compound  functional  intrinsic electrical conductivity in the a direction divided by the relaxation time at room temperature [×10¹⁸ per Ω m s]  intrinsic electrical conductivity in the a direction divided by the relaxation time at 600 K [×10¹⁸ per Ω m s]  intrinsic electrical conductivity in the a direction divided by the relaxation time at 900 K [×10¹⁸ per Ω m s]  intrinsic electrical conductivity in the b direction divided by the relaxation time at room temperature [×10¹⁸ per Ω m s]  intrinsic electrical conductivity in the b direction divided by the relaxation time at 600 K [×10¹⁸ per Ω m s]  intrinsic electrical conductivity in the b direction divided by the relaxation time at 900 K [×10¹⁸ per Ω m s]
marcasite-type CoSb2  HSE06 with spin–orbit coupling  190  190  190  160  160  160